Computed values

compound & space group & functional & remark & total spin moment [μB per formula unit] \\
\hline
Ba$_2$HfO$_4$ & I4/mmm, #139 & r²SCAN & - & 0.00 \\
YRu2B2 & Fddd & r²SCAN & - & 0.00 \\
Tl2SmCl5 & Pnma & r²SCAN+rVV10 & 4f moments left out & 0.00 \\
SmCrO3 & Pnma & r²SCAN0 & in its own antiferromagnetic order; 4f moments left out & 0.00 \\
tetradymite Bi$_2$Te$_2$S & - & r²SCAN+D3 & - & 0.00 \\
Sn$_2$SbAs$_2$ & R-3m, #166 & vdW-DF3-opt2 & - & 0.00 \\
Cs$_3$Rb$_2$OBr$_3$ & P4/mmm, #123 & r²SCAN+rVV10 & - & 0.00 \\
spinel CdCr2O4 & Fd-3m & r²SCAN & other calculations of this phase find no net moment & 6.00 \\
RbKTa$_2$Te$_2$O$_{12}$ & P312, #149 & HSE & - & 0.00 \\
Mg$_2$MnN$_2$ & C2/m, #12 & r²SCAN & - & 0.00 \\
AuP$_5$O$_{13}$ & Cc, #9 & r²SCAN+rVV10 & - & 0.00 \\
VIr2 & I41/amd & DFT-LDA & - & 0.00 \\
Mn$_2$Co$_3$Si & P6$_3$/mmc, #194 & WC & - & 10.84 \\
Ba$_2$LaRuS$_6$ & Fm-3m, #225 & HISS & not the ground state & 3.0 \\
LaAlSiS$_5$ & Pna2$_1$, #33 & r²SCAN+rVV10 & - & 0.00 \\
CoAgGaSe$_2$S & P1, #1 & HSE & not the ground state & 3.0 \\
silica & P-42$_1$m, #113 & r²SCAN & - & 0.00 \\
rhodium monotelluride & P6$_3$/mmc, #194 & GGA-PBEsol & - & 0.00 \\
SrSc$_2$Hf$_2$Sb$_2$S & I4/mmm, #139 & r²SCAN & - & 0.00 \\
KIn2C4 & P6/mmm & r²SCAN+rVV10 & - & 0.00 \\
EuLi$_4$P$_3$ & P4/mmm, #123 & r²SCAN & another spin order may be lower & 6.46 \\
indium tantalate & Cmmm, #65 & DFT-LDA & - & 0.00 \\
Rb2FeSe2O6 & R-3m & HSE & another spin order may be lower & 4.00 \\
CaV$_2$O$_5$ & Cmcm, #63 & r²SCAN+U & - & 0.00 \\